DFT results

AgTi3N (Pm-3m) by r2SCAN => atomic volume 14.1 Å³/atom